ZrMoC2 (P63/mmc)
functional: HSE
formation energy from the elements: -0.62 eV atom⁻¹

marshite (CuI)
functional: HSE06+D3
formation energy from the elements: -0.27 eV atom⁻¹
lab value: formation enthalpy = -16.4 kcal/mol (298 K)

La2SnTe (C2/c)
functional: r²SCAN+rVV10
formation energy from the elements: -1.43 eV atom⁻¹

Ag3Bi4O12 (Im-3)
functional: r²SCAN+rVV10
formation energy from the elements: -0.76 eV atom⁻¹

CaZnO₂ (Cmcm)
functional: DFT-LDA
formation energy from the elements: -2.58 eV atom⁻¹

BaLa8Ir5 (C2/m)
functional: r²SCAN
formation energy from the elements: -0.67 eV atom⁻¹

Sc₃IrAg₂ (P3̄m1)
functional: r²SCAN
formation energy from the elements: -0.56 eV atom⁻¹

InAl₂AsP₂ (P3m1)
functional: GGA-PBEsol
formation energy from the elements: -0.40 eV atom⁻¹

Rb₃NaFe₂Cl₈ (C2/m)
functional: r²SCAN+U+rVV10
formation energy from the elements: -1.77 eV atom⁻¹

Li₂HgSiSe₄ (Ama2)
functional: LAK
remark: doubtful: it includes the strain energy of another functional's geometry
formation energy from the elements: -0.76 eV atom⁻¹

Mg₂Mn₃AlS₈ (C2/m)
functional: r²SCAN
formation energy from the elements: -1.15 eV atom⁻¹

RbKMnSe₂S (C2/m)
functional: r²SCAN+rVV10
formation energy from the elements: -1.05 eV atom⁻¹